| Compound | Symmetry | Functional | Result |
|---|---|---|---|
| Cr2AlC | No. 166 | r²SCAN | mean on site force constant (Cr) 234 N/m; mean on site force constant (Al) 98 N/m; mean on site force constant (C) 280 N/m |
| La2PdZn3Ge4 | No. 115 | r²SCAN | interband ε2 (0.5 eV) 50; interband ε2 (0.75 eV) 36; interband ε2 (1 eV) 32; interband ε2 (1.25 eV) 35; interband ε2 (1.5 eV) 31; interband ε2 (2 eV) 24 |